First-principles data

rhombohedral Cu3TiTa3O11 in R-3c (temperature: 300) was studied in r2SCAN+U, where its largest principal value of the r2SCAN+U BTE lattice thermal conductivity tensor at room temperature equals 1.93 W/m-K, its average κL at room temperature without isotope scattering (r2SCAN+U, phonon BTE) equals 1.73 W/m-K, its r2SCAN+U BTE 4ph share of heat-carrying phonon scattering at room temperature equals 20.3 %, its Λ50 (r2SCAN+U phonon BTE, 300 K) equals 2.1 nm, its κL along a at room temperature (BTE, r2SCAN+U) equals 1.61 W/m-K and its lattice contribution to the thermal conductivity along b at room temperature (Peierls–Boltzmann equation, r2SCAN with a Hubbard U correction) equals 1.61 W/m-K.
monoclinic LaGdTi2O7 in P21 (temperature: 300) was studied in r2SCAN+U (remark: without scattering by spins), where its largest principal value of the r2SCAN+U BTE lattice thermal conductivity tensor at room temperature equals 3.63 W/m-K, its average κL at room temperature without isotope scattering (r2SCAN+U, phonon BTE) equals 2.95 W/m-K, its κL along a at room temperature (BTE, r2SCAN+U) equals 3.63 W/m-K, its lattice contribution to the thermal conductivity along b at room temperature (Peierls–Boltzmann equation, r2SCAN with a Hubbard U correction) equals 3.15 W/m-K and its phonon thermal conductivity in the c direction at room temperature from the BTE with r2SCAN+U force constants equals 2.11 W/m-K.